Computed values

We ran TM on the V_Ga (q = 0) defect (site 6 of 6) in triclinic Ga6InP3As4 (P1) (28-atom cell, from the pure elements) (remark: doubtful: it includes the strain energy of another functional's geometry) and found that its E_form is 3.59 eV.